Computed values

formula; symmetry; case; functional; result
FePd6Te; P4/mmm; -; r2SCAN; "C_abs/V of a small sphere in water (400–700 nm) 14 μm²/μm³; C_abs/V of a small sphere in water (700–1350 nm) 3.6 μm²/μm³"
CuSi2P3; Cc; mobile holes (h⁺); HSE06 + spin-orbit coupling; "highest power factor normalised by the relaxation time at 300 K 15 ×10¹⁰ W/(m K² s); highest power factor normalised by the relaxation time at 600 K 30 ×10¹⁰ W/(m K² s); highest power factor normalised by the relaxation time at 900 K 43 ×10¹⁰ W/(m K² s)"